DFT-r2SCAN run on Ga3Ge2 [P222_1, orthorhombic] finished: conventional cell volume = 1709 Å³, number of formula units Z = 16
r2SCAN+D4 run on BiBrCl2 [Immm, orthorhombic] finished: cell volume V = 256.8 Å³, number of atoms in the cell = 8
r2SCAN+D4 run on (POCl3)(P4O9) [R3m] finished: unit cell volume (hexagonal axes, 54 atoms) = 949.3 Å³
r2SCAN+rVV10 run on BaMgGeSe4 [P2_1/m, monoclinic] finished: unit cell volume (Z = 2) = 384.6 Å³, volume per atom = 27.47 Å³
DFT-r2SCAN run on BaCaTiGeO6 [R3m] finished: unit cell volume (hexagonal axes, Z = 6) = 698.4 Å³
MACE-MPA-0 (machine-learned potential) run on Sr2AlTaSe6 [C2/m, monoclinic] finished: unit cell volume (Z = 2) = 510.2 Å³, volume per atom = 25.51 Å³
DFT-r2SCAN run on MgBe4S5 [C2, monoclinic] finished: unit cell volume (40 atoms) = 634.4 Å³
DFT-PBEsol run on Sc5Si4 [C2/m, monoclinic] finished: cell volume = 328.6 Å³, number of formula units Z = 2
DFT-r2SCAN run on TiW2CuCo8 [P3m1] finished: cell volume (Z = 1) = 145.0 Å³, volume per atom = 12.09 Å³
DFT-r2SCAN run on La2Rh3IrSi4 [P-4m2, tetragonal] finished: volume of the conventional unit cell (Z = 1) = 175.5 Å³
DFT-r2SCAN run on Ti3V2N5 [P6_3/mmc, hexagonal] finished: cell volume = 185.6 Å³, number of formula units Z = 2
DFT-r2SCAN run on SrZnO2 [P3121] finished: volume of the conventional unit cell = 182.1 Å³, number of atoms in the cell = 12, volume per atom = 15.18 Å³
PET-OMAD-S (machine-learned potential) run on Y2HfB6 [R-3m] finished: unit cell volume (hexagonal axes, 27 atoms) = 298.5 Å³, volume per atom = 11.06 Å³
DFT-r2SCAN run on Na2BeH4 [Pnma, orthorhombic] finished: volume of the conventional unit cell (Z = 4) = 290.4 Å³
SevenNet-0 (machine-learned potential) run on MnP-type VS finished: conventional cell volume = 107.7 Å³, number of atoms in the cell = 8
DFT-r2SCAN run on NaYRuH6 [F-43m, cubic] finished: unit cell volume (36 atoms) = 342.1 Å³, volume per atom = 9.502 Å³
DFT-PBE run on Cs2IrCl3I3 [R3m, rhombohedral] finished: unit-cell volume (hexagonal axes) = 1064 Å³, number of atoms in the cell = 27
r2SCAN+rVV10 run on PbSnSe2 [R-3m, rhombohedral] finished: volume of the conventional unit cell (hexagonal axes) = 334.5 Å³, number of formula units Z = 3
DFT-r2SCAN run on Ba3Ti3O6(BO3)2 [P-62m, hexagonal] finished: volume of the conventional unit cell (Z = 1) = 255.8 Å³
DFT-PBEsol run on Sr3Mg2Au3Sn [Amm2, orthorhombic] finished: conventional cell volume (Z = 2) = 459.3 Å³, volume per atom = 25.51 Å³
BEEF-vdW run on YNiC2 [Amm2, orthorhombic] finished: cell volume V (8 atoms) = 98.72 Å³, volume per atom = 12.34 Å³
B3LYP run on scheelite-type SrMoO4 [I41/a] finished: cell volume = 365.0 Å³, number of formula units Z = 4, volume per atom = 15.21 Å³
DFT-r2SCAN run on BeZnSe2 [Pmc2_1, orthorhombic] finished: unit cell volume = 158.8 Å³, number of atoms in the cell = 8, volume per atom = 19.85 Å³
r2SCAN+D3(BJ)-ATM run on Li2O [P4_2/mnm, tetragonal] finished: conventional cell volume (6 atoms) = 54.99 Å³
DFT-r2SCAN run on La2FePdGe4 [Amm2, orthorhombic] finished: unit cell volume (16 atoms) = 331.4 Å³
EAM (force field) run on Fe4Ni5PtCu2 [I4/mmm, tetragonal] finished: unit cell volume = 275.1 Å³, number of formula units Z = 2
DFT-r2SCAN run on SrAu2AgZn2 [P-3m1, trigonal] finished: unit-cell volume (6 atoms) = 124.2 Å³
SevenNet-0 (machine-learned potential) run on Pd6Si2Ge [P-62c, hexagonal] finished: cell volume = 268.7 Å³, number of atoms in the cell = 18, volume per atom = 14.93 Å³
DFT-r2SCAN run on Ti8PbGe3 [Imm2, orthorhombic] finished: unit-cell volume = 394.4 Å³, number of formula units Z = 2
DFT-PBE run on YPbPS [P4/mmm, tetragonal] finished: unit cell volume = 98.36 Å³, number of atoms in the cell = 4
DFT-PBEsol run on Fe2Pt7 [P-62m, hexagonal] finished: conventional cell volume = 130.5 Å³, number of atoms in the cell = 9, volume per atom = 14.50 Å³
r2SCANh run on Mg2SnS4 [Pnma] finished: unit-cell volume = 609.3 Å³, number of atoms in the cell = 28